Computed values

Calculations on neodymium copper tin selenide (Nd3CuSnSe7) in P6_3 with r²SCAN+rVV10 shifted to the HSE06 gap yield a refractive index at long wavelengths of 2.84, an electronic permittivity of 8.06, a refractive index at 589 nm of 3.16, a birefringence at long wavelengths of 0.060, a birefringence at 589 nm of 0.098 and an onset of direct absorption at 1 per μm of 2.41 eV.

Calculations on KDyGe2O6 in C2/c with r²SCAN shifted to the HSE06 gap yield a refractive index at long wavelengths of 1.72, an electronic permittivity of 2.97, a refractive index at 589 nm of 1.74, a birefringence at long wavelengths of 0.038, a birefringence at 589 nm of 0.039 and a Abbe number of 52.

Calculations on sodium phosphide (NaP15) in P-1 with r²SCAN+rVV10 shifted to the HSE06 gap yield a refractive index at long wavelengths of 2.94, an electronic permittivity of 8.63, a refractive index at 589 nm of 3.31, a birefringence at long wavelengths of 0.341, a birefringence at 589 nm of 0.512 and an onset of direct absorption at 1 per μm of 2.32 eV.

With r²SCAN shifted to the HSE06 gap, we obtain for calcium hafnium oxide (CaHf7O15) in P-1 a refractive index at long wavelengths of 2.05, an electronic permittivity of 4.19, a refractive index at 589 nm of 2.08, a birefringence at long wavelengths of 0.046, a birefringence at 589 nm of 0.050 and a Abbe number of 48.

Calculations on strontia (SrO) in P6_3/mmc with r²SCAN shifted to the HSE06 gap yield a refractive index at long wavelengths of 1.75, an electronic permittivity of 3.07, a refractive index at 589 nm of 1.79, a birefringence at long wavelengths of 0.033, a birefringence at 589 nm of 0.037 and a Abbe number of 31. When SrO (Fm-3m) is measured, the refractive index is 1.87 (average index). When SrO (rock-salt, Fm-3m) is measured, the electronic permittivity is 3.45.

With r²SCAN+rVV10 shifted to the HSE06 gap, we obtain for francium silver sulfide (FrAgS) in Cmcm a refractive index at long wavelengths of 2.09, an electronic permittivity of 4.39, a refractive index at 589 nm of 2.19, a birefringence at long wavelengths of 0.207, a birefringence at 589 nm of 0.248 and a Abbe number of 14.

With r²SCAN+rVV10 shifted to the HSE06 gap, we obtain for GdPSe2S2 in P-1 a refractive index at long wavelengths of 2.47, an electronic permittivity of 6.13, a refractive index at 589 nm of 2.64, a birefringence at long wavelengths of 0.148, a birefringence at 589 nm of 0.181 and an onset of direct absorption at 1 per μm of 2.66 eV.

Calculations on RbMg4Sb3 in P4/mmm with r²SCAN+rVV10 shifted to the HSE06 gap yield a refractive index at long wavelengths of 2.89, an electronic permittivity of 8.35, a refractive index at 589 nm of 3.37, a birefringence at long wavelengths of 0.034, a birefringence at 589 nm of 0.120 and an onset of direct absorption at 1 per μm of 2.38 eV.